With PET-OMat-S+D3(BJ) (machine-learned potential), we obtain for I8BrCl3 in P1 a bulk modulus of 9 GPa.
Calculations on Sb0.11Se0.82S0.07 glass with r2SCAN+rVV10 (remark: a learned potential made the glass) yield a density ρ of 4.40 g cm⁻³.
Calculations on As-vacancy-assisted migration of As-site Se in zinc-blende BAs (charge state 0) with DFT (r2SCAN) (remark: In r2SCAN the search met a form with two or more host atoms on other elements' sites, 4.9 eV under the path's top; The r2SCAN search in 64 sites also met a path whose top is at only about 6.1 eV; The program warned of unstable_filling at the lowest form or on the highest hop, so an electronic state may not be the lowest; At the highest saddle the closed shell isn't the lowest electronic state) yield a migration energy (E_m) for three-dimensional transport of 6.68 eV.
With hybrid DFT (HSE06), we obtain for Li2BiSbS4 in Pmn2_1 a calculated E_gap of 2.28 eV.
With HISS, we obtain for LaYRuPd in F-43m a density of states within about 0.4 eV of the Fermi energy of 0.418 states/eV per atom.
With r2SCAN with HSE06 band edges, we obtain for a Ge vacancy (VGe) in Sn3GeO8 in Immm (remark: further charges may be stable) a no-phonon line energy for electron trapping by the defect in charge state +1 of 1.63 eV, a Franck–Condon shift for electron capture at charge +1 of 0.68 eV, an average phonon energy for electron capture in charge state +1 of 62 meV, a lower-bound estimate of the Huang–Rhys parameter S for electron trapping in charge state +1 of 11.0, a classical barrier for nonradiative electron capture in the +1 charge state of 0.34 eV and a luminescence peak if a centre of charge +1 captures an electron radiatively of 0.95 eV.
Calculations on MgZnGeO4 in P4_122 (300 K) with DFT (r2SCAN) yield a κ_lat of 12 W/m-K, a κ_lat without phonon-isotope scattering of 13 W/m-K, a lattice thermal conductivity of a polycrystal with 100 nm grains of 5.5 W/m-K, a phonon thermal diffusivity D_ph of 4.1 mm²/s, a volumetric specific heat at constant volume of 3.02 MJ/(m³ K) and a heat-capacity-weighted anharmonic linewidth (% of frequency) of 1.6.
With r2SCAN+U+rVV10, we obtain for RbNiRhCl6 in P312 an effective hole mass parallel to the ab plane of 8.8 mₑ and a hole effective mass along the c axis of 13 mₑ.
Calculations on BaZrWN4 in P2_1/m with HSE12s yield a calculated smallest direct gap of 2.906 eV.
With hybrid DFT (HSE06), we obtain for C3H3O3N3 in C2/c a calculated minimum direct band gap of 6.55 eV and a calculated E_g (with SOC) of 6.55 eV.
With r2SCAN+rVV10, we obtain for C5H6Cl2GaN in P-1 an energy above the convex hull of 180 meV atom⁻¹, a cohesive energy (E_coh) of 4.50 eV per atom and a density ρ of 1.94 g cm⁻³.
Calculations on CaAg2Ga2 in P4/nmm with DFT (r2SCAN) yield an absorption cross section per particle volume (C_abs/V) for a small sphere immersed in water, 400 to 700 nm of 32 μm²/μm³ and an absorption cross section per particle volume (C_abs/V) for a small sphere immersed in water, 700 to 1350 nm of 3.2 μm²/μm³.